Formula & Symmetry & Theory & Result \\
\hline
Si(110)/TiSi interface, with interfacial C & - & r²SCAN & interface energy 1.56 J m-2 \\
NbSiO4 & I41/amd & r²SCAN & bulk modulus B_0 218 GPa \\